DFT results

r2SCAN gives Sn₄Pd₃MnLa₂ (P4̄m2, no. 115) a Poisson's ratio (μ) of 0.38, a crystal density of 8.14 g cm⁻³, a K of 91.1 GPa and a longitudinal speed of sound of 3.91 km/s.